Calculated properties

DFT (r2SCAN) predicts that WHfO4 in P-421m has a cell volume V of 142.7 Å³ and a number of atoms in the cell of 12.